DFT results

orthorhombic Pd₃NiZn₂ (Cmmm, No. 65) by PBEsol+DMFT -> Sommerfeld parameter γ 27.090 mJ/(mol K²)
tetragonal La₂Pd₃Al₄Sn (P4̄m2, No. 115) by r2SCAN meta-GGA -> distance to the convex hull 87 meV/atom, E_coh 4.59 eV/atom, DOS(EF) 0.59 per eV per atom, band-structure Sommerfeld coefficient γ_band 13.8 mJ/(mol K²), volumetric mass density 6.64 g cm⁻³, formation energy with SOC -0.808 eV/atom
tetragonal CoPtCu (I4mm, No. 107), (1 0 0) surface, 10.6 Å thick by PBEsol+DMFT -> Sommerfeld parameter γ 62.19 mJ/(mol K²)
tetragonal Ru₂Ir₉Co (P4/mmm, No. 123), pressurized to 1.5 GPa by PBEsol+DMFT -> Sommerfeld parameter γ 28.73 mJ/(mol K²)
orthorhombic MgZr₃O (Cmcm, No. 63) by r2SCAN, quasi-harmonic to first order, at constant pressure, with the electrons' part, if any -> r2SCAN-calculated heat capacity Cp at room temperature 115.0 J/(mol K)
Mg5TiIn2 (Amm2) by r2SCAN meta-GGA -> distance to the convex hull 38 meV/atom, E_coh 2.34 eV/atom, DOS(EF) 0.36 per eV per atom, band-structure Sommerfeld coefficient γ_band 6.72 mJ/(mol K²), volumetric mass density 3.91 g cm⁻³
defect chalcopyrite HgAl₂Te₄ by DFT (PBEsol) -> wavenumber of the lowest-lying optical phonon at the Brillouin zone centre (negative if imaginary) 41.98 cm^-1, linear CTE α_avg (300 K) 8.814 ×10⁻⁶ K⁻¹, average Grüneisen parameter at room temperature 0.649, isobaric heat capacity Cp at room temperature 165.76 J/(mol K), absolute entropy at 298.15 K 294.98 J/(mol K)
monoclinic HfMoSn₂Se₈ (C2/m, No. 12) by PBEsol+DMFT (remark: not the ground state) -> Sommerfeld parameter γ 36.64 mJ/(mol K²)
cubic Yb₆Cu₁₆Al₇ (Fm3̄m, No. 225) by r2SCAN meta-GGA -> distance to the convex hull 0.0 meV/atom, E_coh 3.76 eV/atom, DOS(EF) 1.00 per eV per atom, band-structure Sommerfeld coefficient γ_band 68.7 mJ/(mol K²), volumetric mass density 8.17 g cm⁻³, formation energy with SOC -0.345 eV/atom
monoclinic La₂RuZn (P2₁/m, No. 11) by r2SCAN meta-GGA -> distance to the convex hull 68 meV/atom, E_coh 4.22 eV/atom, DOS(EF) 0.76 per eV per atom, band-structure Sommerfeld coefficient γ_band 7.16 mJ/(mol K²), volumetric mass density 7.26 g cm⁻³
trigonal CaMnTeO₆ (P312, No. 149) by r2SCAN+U -> CV,m at 50 K 18.0 J/(mol K), CV,m at 100 K 55.8 J/(mol K), CV,m at 200 K 120.6 J/(mol K), CV,m at 298 K 160.2 J/(mol K), CV,m at 600 K 204.3 J/(mol K), CV,m at 1000 K 216.9 J/(mol K)
cubic Ca₃Pd₂₀Si₆ (Fm3̄m, No. 225) by r2SCAN meta-GGA -> distance to the convex hull 0.0 meV/atom, E_coh 4.76 eV/atom, DOS(EF) 0.37 per eV per atom, band-structure Sommerfeld coefficient γ_band 24.9 mJ/(mol K²), volumetric mass density 8.79 g cm⁻³